Simulation summary

r²SCAN run on monoclinic Gd2Mo3O12 finished: μ_0M_s = 0.70 T
r²SCAN run on Na2CrRh2Se6 (#12) finished: μ_0M_s = 0.11 T, spin polarization of the density of states at the Fermi level = 26 %